formula, space group, functional, shift in formation energy E_f on going from DFT to RPA [eV per atom]
Pd3S8, R-3, derived from r²SCAN and from the RPA on formation and cohesion (on r²SCAN's orbitals), 0.055